First-principles data

formula  space group  system  theory  volume [Å³ per atom]
Al2CO  P-4m2  -2% biaxial strain in the (001) plane  r²SCAN  10.9